Within r2SCAN+rVV10, ZrAsTe (P4/nmm) is found to have a magnetic moment per formula unit of 0.00 μB. B2 MnHg was studied in PBEsol (remark: not the ground state), where its magnetic moment per formula unit equals 3.71 μB. UNI (P4/nmm) was studied in PBEsol+U+D3(BJ) (remark: doubtful: it relaxed to a cell whose proportions differ from the given one's by over 8%), where its magnetic moment per formula unit equals 2.00 μB. TlBa8InSb6O24 (I-4m2) was studied in r2SCAN+rVV10, where its magnetic moment per formula unit equals 0.00 μB.